DFT results

When tetragonal CdHf5 (P4/mmm) (uniaxial [100] strain of +2%, laterally clamped) is calculated with r²SCAN, the density of states within about 0.2 eV of the Fermi energy is 1.090 states/eV per atom, the E_strain is 4.665 meV/atom and the uniaxial stress (tension positive) is 3.335 GPa. We ran r²SCAN on Rh2CuAl3 (Cmmm) and found that its density of states within about 0.2 eV of the Fermi energy is 0.396 states/eV per atom.